Formula & Space group & Functional & Remark & Result \\
\hline
InFePI & P4mm & rev-vdW-DF2 & another spin order may be lower & magnetic moment 1.49 μB per formula unit \\
Ba2Co3O5 & Immm & r2SCAN & another spin order may be lower & net magnetic moment 7.66 μB per formula unit \\
tetragonal potassium chromium trifluoride & - & r2SCAN+U & - & net magnetic moment 0.00 μB/formula unit \\
TiAu₆ & #176 & r2SCAN & - & net magnetic moment 0.00 μB per formula unit \\
MnCrPt₆ & #123 & HSE06 & other calculations of this phase find no net moment & net moment per formula unit 8.64 μB \\
Cs₂₃AlTh₁₂Se₃₆ & #8 & HSEsol & - & total spin moment 0.00 μB/formula unit \\
cesium tetrafluoroarsenate(III) & #4 & r2SCAN & - & total spin moment per formula unit 0.00 μB \\
Ca₂RhTiO₆ & #14 & r2SCAN & - & net magnetic moment 1.0 μB per formula unit \\
PbOs(PO₄)₂ & #12 & r2SCAN & - & total moment μ_tot 0.00 μB per formula unit \\
Cr₂MnGeC₆Te₂ & #156 & r2SCAN & - & net magnetic moment 3.47 μB per formula unit \\
Sc3AgN & Pm-3m & r2SCAN & - & total moment μ_tot 1.17 μB per formula unit \\
Zr₇B₃ & #186 & r2SCAN & - & total moment μ_tot 0.00 μB per formula unit \\
Sr₃Mg₆In₅ & #71 & r2SCAN & - & net moment 0.00 μB/formula unit \\
NdRh₃P & #99 & r2SCAN & 4f moments left out & magnetic moment 0.00 μB per formula unit \\
Fe₅Rh₄Ir & #83 & AM05 & another spin order may be lower & magnetic moment per formula unit 21.19 μB \\
GdBiFe2O6 & Pmc21 & r2SCAN+U & - & net magnetisation per formula unit 0.00 Bohr magnetons \\
Sc₂Pt₃Si₂ & #55 & r2SCAN & - & net moment per formula unit 0.00 μB \\
YIn₃Ir₄O₁₄ & #166 & HSE06 & another spin order may be lower & net moment 2.02 μB/formula unit \\
V₂O₄(OH) & #12 & r2SCAN+U & - & total magnetic moment per formula unit 1.00 μB \\
Fe₂IBr₃ & #6 & r2SCAN+rVV10 & - & net magnetic moment 0.00 μB/formula unit \\
thallium trichloride & #58 & r2SCAN+rVV10 & - & magnetic moment 0.00 μB/formula unit \\
Zr2SeS5 & Pm & r2SCAN+rVV10 & - & magnetic moment 0.00 μB per formula unit \\
NaFe4V3O12 & P-1 & PBE+U & - & total magnetic moment 0.00 μB/formula unit \\
Bi₂O₂(TeO₃) & #15 & r2SCAN+rVV10 & - & magnetic moment 0.00 μB per formula unit \\
Ta₂Mn₃Ir & #194 & r2SCAN & - & magnetic moment 0.00 μB per formula unit \\
chromium monosulfide & #160 & r2SCAN & - & net magnetic moment 0.00 μB per formula unit \\
Zn₈SnGe₇Te₈O₄₈ & #149 & r2SCANh & - & total spin moment per formula unit 0.00 μB \\
VSbF₈ & #2 & r2SCAN+rVV10 & the magnetic order is undecided & total magnetic moment 2.0 μB per formula unit \\
Ba₃HfTiMnO₉ & #156 & PBEsol+SOC & another spin order may be lower & magnetic moment per formula unit 3.0 μB \\
double perovskite barium manganese tungstate & - & PBEsol & other calculations of this phase find no net moment & total magnetic moment per formula unit 5.0 μB \\
FeIr₃ & #221 & PBE & not the ground state & net moment 3.18 μB/formula unit \\
LiReC & #216 & r2SCAN & - & magnetic moment 0.00 μB per formula unit \\